DFT results

Within r2SCAN+rVV10, BaAu$_3$Bi$_3$ (P6$_3$/m) is found to have a bulk modulus B$_0$ of 53 GPa.

Within r2SCAN+U, Li$_4$V$_5$O$_{10}$ (P$\bar{1}$) is found to have a bulk modulus B$_0$ of 115 GPa.

Within r²SCAN, HfZrIrPd (F-43m) is found to have a bulk modulus B$_0$ of 183 GPa.

Mo2Ru3Ga (P4/mmm) was studied in r²SCAN, where its bulk modulus B$_0$ equals 272 GPa.

Cd$_2$In$_3$AlO$_8$ (R$\bar{3}$m) was studied in GGA-PBEsol, where its bulk modulus B$_0$ equals 147 GPa.

Within GGA-PBEsol, Nb$_3$Ti$_2$Mo$_4$ (P$\bar{3}$m1) is found to have a bulk modulus B$_0$ of 201 GPa.

Within GGA-PBEsol, HoRuGa3 (Pm-3m) is found to have a bulk modulus B$_0$ of 126 GPa.

Within r²SCAN, CsFeSe$_2$ (C2/c) is found to have a bulk modulus B$_0$ of 16 GPa.

Sr$_3$LaMg$_8$ (R3m) was studied in r²SCAN, where its bulk modulus B$_0$ equals 30 GPa.

Within r2SCAN+U+rVV10, RbTiI$_3$ (P1) is found to have a bulk modulus B$_0$ of 15 GPa.

Within PET-OMAD-S (machine-learned potential), Sc$_2$PdAg (Fm$\bar{3}$m) is found to have a bulk modulus B$_0$ of 101 GPa.

Rb$_2$SiSb$_2$ (Ibam) was studied in r²SCAN, where its bulk modulus B$_0$ equals 17 GPa.

Within PET-OMAD-S (machine-learned potential), Al$_2$In$_6$P$_2$Sb$_5$As (Cm) is found to have a bulk modulus B$_0$ of 49 GPa.

Hf4ReMnIr2 (R-3m) was studied in r²SCAN, where its bulk modulus B$_0$ equals 213 GPa.

body-centered cubic K was studied in rev-vdW-DF2, where its bulk modulus B$_0$ equals 4 GPa. In experiments on K (Im-3m), the bulk modulus is 3.2 GPa (isothermal).

Y2AuIn (P4/mmm) was studied in r²SCAN, where its bulk modulus B$_0$ equals 74 GPa.

Within GGA-PBEsol, Sr$_3$Mg$_2$Ag$_2$Sb$_4$ (P$\bar{3}$m1) (in the unit cell of Sr$_3$Mg$_2$Ag$_2$As$_4$) is found to have a bulk modulus B$_0$ of 86 GPa.

Ca$_2$CrRe$_2$O$_{12}$ (Pba2) was studied in r²SCAN, where its bulk modulus B$_0$ equals 33 GPa.

ZrTiCl6 (Fm-3m) was studied in GGA-PBEsol (remark: not the ground state), where its bulk modulus B$_0$ equals 41 GPa.

Within r²SCAN, SrSi(BO$_3$)$_2$ (R$\bar{3}$) is found to have a bulk modulus B$_0$ of 143 GPa.

Within PET-MAD-S 1.6 (machine-learned potential), SrCuBiF (P4/nmm) is found to have a bulk modulus B$_0$ of 52 GPa.

NaMgScCl6 (P-31c) was studied in r2SCAN+rVV10, where its bulk modulus B$_0$ equals 28 GPa.

HfTiSi (P4/nmm) was studied in PET-MAD-S 1.6 (machine-learned potential), where its bulk modulus B$_0$ equals 120 GPa.

Ge$_3$HfO$_8$ (C2/m) was studied in PET-OMAD-S (machine-learned potential), where its bulk modulus B$_0$ equals 222 GPa.